Simulation summary

Within Boltzmann equation in r²SCAN, Ruddlesden–Popper gadolinium titanium oxysulfide (remark: without scattering by spins) is found to have a ratio of the best direction's lattice thermal conductivity to the worst's at 300 K by the Boltzmann equation in r2SCAN of 2.78, a lattice thermal conductivity in r2SCAN at 300 K in the worst direction of 2.98 W/(m K) and a mean lattice thermal conductivity at 300 K by the Boltzmann equation in r2SCAN of 6.51 W/(m K).

Al3AuTi2 [R-3m] was studied in r2SCAN, where its resistivity times mean free path along worst axis equals 15.0 ×10⁻¹⁶ Ω m² and its spin polarisation of current equals -22 %.

Within r²SCAN+U+rVV10, Fe2TlCl8 [C2/m] (remark: has imaginary modes) is found to have a most imaginary phonon frequency of -11 cm-1, a highest phonon frequency of 436 cm-1 and a highest longitudinal phonon frequency at gamma of 432 cm-1.

Within HSE06, GaPdTeO6 [C2/c] is found to have a sizes of the largest moments within atomic spheres (Pd) of 0.64 μB.

Within HSE06 with spin–orbit coupling, electrons in In7AlSb8 [F-43m] is found to have a Seebeck coefficient at 600 K (doping 1e+18 per cm³) of -174 μV/K and a Seebeck coefficient at 600 K (doping 1e+19 per cm³) of -74 μV/K.

Within r²SCAN with spin–orbit coupling, electrons in the conduction band of Bi2Ba2O2S3 [C2/m] is found to have a highest power factor over relaxation time (300 K) of 18 ×10¹⁰ W/(m K² s), a highest power factor over relaxation time (600 K) of 29 ×10¹⁰ W/(m K² s) and a highest power factor over relaxation time (900 K) of 35 ×10¹⁰ W/(m K² s).

The (010) surface of InAlN2 [Pna21] (ending in N over InAl) was studied in r2SCAN, where its filled surface states above valence top equals 0.21 eV and its tensile surface stress averaged over directions equals -0.5 N/m.

In3Sr5 [I4/mcm] was studied in r2SCAN, where its resistivity times mean free path along worst axis equals 45.4 ×10⁻¹⁶ Ω m² and its spin polarisation of current equals 23 %.

Within r2SCAN, InAu2AgMg2Y3 [Amm2] is found to have a colour CIELAB (L*) of 81, a colour CIELAB (a*) of -1, a colour CIELAB (b*) of 5 and a colour CIELAB (C*) of 5.

Ni on Si's site in 24R-SiC [R3m] (site 3a at 0 0 0.71) was studied in HSE06, where its transition level above valence band (+1/0) equals 0.47 eV, its transition level below conduction band (+1/0) equals 2.14 eV, its transition level above valence band (0/-1) equals 1.11 eV, its transition level below conduction band (0/-1) equals 1.50 eV, its transition level above valence band (-1/-2) equals 2.46 eV and its transition level below conduction band (-1/-2) equals 0.15 eV.

Within r2SCAN, Mn4Sb3As [P-6m2] is found to have a site moments (As) of -0.17 μB.

Within r2SCAN, CoTi5As2 [I4/mcm] is found to have a magnetic moment of 0.22 μB per atom.